Computed values

| Crystal | Symmetry | System | Method | Remark | Result | lab value |
|---|---|---|---|---|---|---|
| CoNiCu3Al5 | Cm | - | MS-PBEl | - | DOS within ~0.2 eV of EF 0.352 states/eV per atom | - |
| Ni2In-type CaH2 | P6_3/mmc | P63/mmc before relaxation | r²SCAN | - | formation enthalpy -0.61 eV atom⁻¹ | CaH2 (Pnma): formation enthalpy -186.2 kJ/mol (298 K) |
| γ-TiCu | P4/nmm | (110) surface | r²SCAN | - | work function Φ 4.46 eV | - |
| Ba4As2S | Fd-3m | with the lattice vectors of Ba4P2S | r²SCAN | - | νH 0.436 | - |
| Fe2P-type Ni2P | - | isolated Al solute atom | r²SCAN | it replaces P | ΔH_sol at saturation 0.34 eV; ΔV 2.1 Å³ per solute atom | - |
| BaNi5Sb2 | Immm | - | r²SCAN | - | absorption cross section per unit volume of a small sphere in water from 400 to 700 nm 26 μm²/μm³; absorption cross section per unit volume of a small sphere in water from 700 to 1350 nm 6.3 μm²/μm³ | - |
| Lu3BC3 | Cmcm | - | r²SCAN | - | reflectance at 450 nm 29 %; reflectance at 550 nm 32 %; reflectance at 633 nm 37 %; reflectance at 650 nm 37 % | - |
| Co7Rh | Imm2 | - | GGA-PBEsol | - | total magnetic moment per atom 1.47 Bohr magnetons per atom | - |
| Ba2Zn4Ga | P2_1/m | - | r²SCAN | - | resistivity–mean free path product along the worst axis 37.2 ×10⁻¹⁶ Ω m² | - |
| V2Au | C2/m | - | r2SCAN + spin-orbit coupling | - | magnetocrystalline anisotropy K 1.13 MJ/m³; magnetocrystalline anisotropy (MCA) 0.31 meV per magnetic atom | - |
| BaAlF5 | P2_12_12_1 | - | r²SCAN | signs depend on the cell's orientation | nonlinear optical coefficient d14 -0.14 pm/V | - |
| half-Heusler HoNiBi | - | - | HSE | - | high-frequency relative permittivity 17.7; RI 4.21; birefringence 0.000; normal-incidence reflectivity from ε∞ 0.380; electronic polarisability 13.3 Å³ per formula unit | - |
| zinc-blende BAs | - | V_B–Be_B | HSE | shallow levels aren't counted | highest charge state in which the defect is stable 0 e; lowest stable charge state -3 e | - |
| AgAu2Zn | Imm2 | - | r²SCAN | - | lightness in the CIE L*a*b* color space 90; CIELAB a* 3; b* (CIELAB color) 19; C*ab 19 | - |
| CsCeHg2Br8 | P-1 | - | r2SCAN+rVV10 | - | average QTAIM atomic volume of Cs 40.1 Å³; average QTAIM atomic volume of Ce 20.8 Å³; average QTAIM atomic volume of Hg 23.8 Å³; average QTAIM atomic volume of Br 38.5 Å³ | - |
| TaNb2SiC4 | P3m1 | P3m1-ordered, unlike-pair fraction 10% | HSE | doubtful: it includes the strain energy of another functional's geometry | energy per atom referenced to the P3m1-ordered phase with 40% unlike pairs 0.291 meV atom⁻¹ | - |
| CsCl3 | R-3m | - | r²SCAN | without LO-TO splitting | highest phonon wavenumber at q = 0 (without LO–TO splitting) 270 cm^-1 | - |
| BaCuGe | P6_3/mmc | - | r²SCAN | - | formation enthalpy -0.41 eV atom⁻¹ | - |
| GaHTe | Cm | - | r2SCAN+rVV10 | - | hull distance 23 meV atom⁻¹; cohesive energy Ec 2.88 eV atom⁻¹; volumetric mass density 4.26 g/cc; formation energy E_f calculated with spin–orbit coupling (SOC) -0.252 eV atom⁻¹ | - |
| MgZnC | P4_2/mmc | - | r²SCAN | - | mean atomic volume 12.2 Å³/atom | - |
| rhombohedral LaCuO2(01-12)/rhombohedral SrNiF6(10-10) junction | - | - | r2SCAN+rVV10 with HSE06 band edges | - | valence band step from the substrate to the film 2.64 eV; conduction band step from the substrate to the film 2.62 eV | - |
| YBiO4 | I41/a | - | r²SCAN | elastically unstable | volumetric mass density 7.59 g/cc | - |
| Er(OH)3 | P6_3/m | - | r²SCAN | - | ab-plane effective electron mass 0.60 mₑ; effective mass of electrons along the crystallographic c axis 0.55 mₑ | - |
| Sc2Mg2Co | I4/mmm | - | r²SCAN | - | highest magnetic moment on any atom 1.49 μ_B; magnetization 0.00 T; spin polarization ratio at the Fermi energy (absolute value) 0.00 %; energy by which FM order is favored over the best competing order -7 meV per magnetic atom | - |